DFT results

crystal, space group, theory, D(EF) with spin-orbit interaction [per eV per atom], atomization energy per atom with SOC [eV atom⁻¹]
rhombohedral Ta2FeCo3, R-3m, DFT-r2SCAN, 1.00, 5.69